Within PBE+D2, FeS (iron(II) sulfide) (Fm-3m) (remark: not the ground state) is found to have a magnetic moment of 3.09 μB per formula unit. Within r2SCAN, Al2 F8 Ra1 (I-42m) is found to have a magnetic moment of 0.00 μB per formula unit. As1 Co3 P1 (Pnma) was studied in r²SCAN+rVV10, where its magnetic moment equals 0.00 μB per formula unit. pseudobrookite-type cobalt dititanate was studied in r²SCANh, where its magnetic moment equals 0.00 μB per formula unit. Within r²SCAN+rVV10, TlInCl6 (C2) is found to have a magnetic moment of 0.00 μB per formula unit. B1 Fe14 Y2 (P42/mnm) was studied in r²SCAN0, where its magnetic moment equals 36.25 μB per formula unit. Within PBEsol, L21 TiFe2Ga is found to have a magnetic moment of 0.9 μB per formula unit. Within revPBE, cubic perovskite SRO is found to have a magnetic moment of 1.46 μB per formula unit. Within PBE, NiFe (P2/m) (remark: another spin order may be lower) is found to have a magnetic moment of 3.25 μB per formula unit. Within r²SCAN+U, Br1 Cl2 Pu1 (Cc) is found to have a magnetic moment of 5.0 μB per formula unit. Within PBE+U, Cr4Mn3AgO12 (Im-3) (remark: another spin order may be lower) is found to have a magnetic moment of 22.0 μB per formula unit. Within r²SCAN+D4, Bi2Po2Te (P-3m1) is found to have a magnetic moment of 0.00 μB per formula unit. LiCuAs (P4/nmm) was studied in r²SCAN+rVV10, where its magnetic moment equals 0.00 μB per formula unit. Ti4V9Al11 (Cmmm) was studied in r2SCAN, where its magnetic moment equals 0.00 μB per formula unit. Within PBEsol, double perovskite Bi2CrFeO6 (remark: not the ground state) is found to have a magnetic moment of 7.44 μB per formula unit. Within r²SCAN+rVV10, Cu3 Po4 Ta1 (P-43m) is found to have a magnetic moment of 0.00 μB per formula unit.